Calculated properties

Sr3PbS4 (P4/mmm, #123) | r²SCAN | total magnetic moment per formula unit 0.00 μB
ZrNi5 (P6/mmm, #191) | GGA-PBE | total magnetic moment per formula unit 1.12 μB
BaPd3Ge (Imma) | r²SCAN | total magnetic moment per formula unit 0.00 μB
Mn3Ni3O8 (R-3m, #166) | r²SCAN (remark: another spin order may be lower) | total magnetic moment per formula unit 17.00 μB